{"formula": "rutile GeO2", "sg": "P42/mnm", "xc": "SevenNet-l3i5+D3(BJ) (machine-learned potential)", "frequency of the lowest Γ-point optical mode (negative values denote imaginary frequencies) [cm⁻¹]": 146.4}
{"formula": "β-Ga2O3", "sg": "C2/m", "case": "Si_Ga–S_O", "xc": "r²SCAN", "energy of the lowest-lying structure found with net charge +1 and pair distance 3.3 Å, referenced to the closest pair [eV]": -0.40, "energy of the lowest-lying structure found with net charge +1 and pair distance 3.55 Å, referenced to the closest pair [eV]": -0.41, "energy of the lowest-lying structure found with net charge +1 and pair distance 4.29 Å, referenced to the closest pair [eV]": -0.56, "energy of the lowest-lying structure found with net charge +1 and pair distance 4.49 Å, referenced to the closest pair [eV]": -0.47}
{"formula": "GdPSe", "sg": "Pnma", "xc": "r²SCAN", "weighted surface energy γ̄ (Wulff shape) [J m-2]": 0.52, "proportion of the equilibrium particle surface occupied by the dominant facet type [%]": 48, "equilibrium crystal shape (ECS) flatness": 2.15, "elongation of the equilibrium crystal shape": 1.04, "sphericity of the Wulff shape": 0.79, "formation energy ΔE_f for a 5 nm crystallite [eV atom⁻¹]": -1.495}
{"formula": "Sr2CoTcO6", "sg": "P-1", "xc": "r²SCAN+U", "shortest Tc–O distance [Å]": 1.87, "shortest Co–O distance [Å]": 2.02, "shortest Sr–O distance [Å]": 2.55}
{"formula": "Mg3Zn2O5", "sg": "I4/mmm", "case": "at 12 GPa", "xc": "PBEsol", "frequency of the lowest Γ-point optical mode (negative values denote imaginary frequencies) [cm⁻¹]": 119.3, "lattice thermal conductivity at 300 K, averaged over x, y and z [W/(m K)]": 22.37, "κ_L (⊥ c, 300 K) [W/(m K)]": 25.17, "orientation-averaged phonon thermal conductivity at 300 K for isotopically pure material [W/(m K)]": 23.26}
{"formula": "bixbyite-type Al2O3", "xc": "MPB, on r²SCAN with the gap of HSE06", "minimum wavelength for anomalous GVD in a waveguide [nm]": 511}
{"formula": "BaLi2Se2", "sg": "I4/mmm", "xc": "WC", "frequency of the lowest Γ-point optical mode (negative values denote imaginary frequencies) [cm⁻¹]": 69.61}
{"formula": "GaS2", "sg": "P-1", "case": "300 K", "xc": "r²SCAN+rVV10", "κ_lat [W/(m K)]": 6.7, "κ_L (isotopically pure) [W/(m K)]": 6.7, "lattice contribution to the thermal conductivity with 100 nm grains [W/(m K)]": 4.6, "thermal diffusivity of the lattice [mm²/s]": 4.0, "ρc_v [MJ/(m³ K)]": 1.65, "specific-heat-weighted anharmonic phonon linewidth in percent of frequency": 1.7}
{"formula": "Ce3Ga4Cl", "sg": "I4/mcm", "xc": "r²SCAN", "average QTAIM charge of Ce [e]": 1.40, "average QTAIM charge of Ga [e]": -0.83, "average QTAIM charge of Cl [e]": -0.90}
{"formula": "rhombohedral SnTe", "xc": "PBEsol", "remark": "doubtful: the cell may not be fully relaxed", "frequency of the lowest Γ-point optical mode (negative values denote imaginary frequencies) [cm⁻¹]": 33.22, "α_V/3 (300 K) [ppm/K]": 17.74, "Grüneisen parameter at 300 K": 1.824, "experimental value": "SnTe (Fm-3m): linear thermal expansion coefficient 20.8 10⁻⁶/K (300 K)"}
{"formula": "DyCo3B2", "sg": "P6/mmm", "xc": "r²SCAN", "position of the strongest Raman peak [cm⁻¹]": 562}
{"formula": "junction between In0.4375Al0.5625As0.0625P0.9375 and GaAs grown on GaAs(110)", "xc": "HSE06+SOC", "valence band discontinuity ΔE_v (positive if higher in In0.4375Al0.5625As0.0625P0.9375) [eV]": -0.742, "calculated band gap E_g of In0.4375Al0.5625As0.0625P0.9375 [eV]": 2.144, "calculated band gap E_g of GaAs [eV]": 1.304}